DFT results

When SrCuAuSi2 (No. 119) is calculated with r²SCAN, the L* value is 69, the color coordinate a* is 3, the CIE 1976 b* coordinate is -1 and the chroma in the CIE L*a*b* colour space is 3.